{"formula": "tetragonal Al4HfNi2Zn", "sg": "I4/mmm", "xc": "Ziman's formula (on r2SCAN's electron-phonon coupling, with PBEsol's spin-orbit correction)", "phonon-limited temperature coefficient of resistivity α (300 K) [% per K]": 0.381}